* Ba$_{4}$Hf$_{3}$TiO$_{12}$ (Amm2, No. 38): r²SCAN vibrational entropy at 50 K 40 J/(mol K), vibrational entropy at 100 K 144 J/(mol K), vibrational entropy at 200 K 340 J/(mol K), vibrational entropy at 298 K 494 J/(mol K), vibrational entropy at 600 K 806 J/(mol K), vibrational entropy at 1000 K 1052 J/(mol K)
* chalcopyrite-type NaPN$_{2}$: r²SCAN vibrational entropy at 50 K 2.0 J/(mol K), vibrational entropy at 100 K 11.2 J/(mol K), vibrational entropy at 200 K 34.4 J/(mol K), vibrational entropy at 298 K 56.4 J/(mol K), vibrational entropy at 600 K 108.8 J/(mol K), vibrational entropy at 1000 K 155.2 J/(mol K)